Cd2 Hg1 Mg1 S4 in No. 1 / GGA-PBEsol / unit-cell volume: 195.1 Å³ / number of atoms in the cell: 8
Ba4 Li1 O12 Sb3 in No. 229 / r²SCAN / conventional cell volume: 559.2 Å³ / number of formula units Z: 2
LiCuO2 in C2/m / r²SCAN+U / unit cell volume: 74.08 Å³ / number of formula units Z: 2
Ga3 Ti2 Zn1 in No. 166 / r²SCAN / conventional cell volume (hexagonal axes, 18 atoms): 271.2 Å³ / volume per atom: 15.07 Å³
Ca1 Pd2 Si2 in No. 139 / PET-OMat-S (machine-learned potential) / conventional cell volume (10 atoms): 176.6 Å³
As4 Cs1 Na1 Pd4 in No. 26 / r²SCAN / volume of the conventional unit cell: 469.6 Å³ / number of formula units Z: 2
β-tin Ge in I41/amd / GFN1-xTB (tight binding) / unit cell volume: 76.82 Å³ / number of atoms in the cell: 4
Li1 O3 Ta1 in No. 63 / r²SCAN / cell volume: 280.8 Å³ / number of atoms in the cell: 20 / volume per atom: 14.04 Å³